crystal	space group	case	theory	calculated band gap [eV]
Nb2MoO8	Cmm2	uniaxial strain ε = -3.6% along [010]	WC	1.5
ZrOTe	P4/nmm	-	GLLB-SC	1.5
Cd3InCr8AsSe3S12	Pm	-	r2SCAN	0.7
CsRbHg4As2	Pmm2	-	r2SCAN	0.0
RhSeBr	C2/m	-	r²SCAN+rVV10	0.9
AgInSeS	I2_12_12_1	-	HSE06	1.2
Bi0.75Sc0.25FeO3	R3c	random solid solution	HSE06	3.2
CsLuUS5	Cmcm	-	HSE06	2.5
Li2TlGaS4	I-4	-	r²SCAN+D4	2.2
SrIn2USe4	P2/m	-	HSE06	0.9
SrFePu2N4	Cmcm	-	HSE06	0.4
ordered CaS0.5Se0.5	R-3m	uniaxial strain ε = -0.75% along [0001]	MS-PBEl	2.7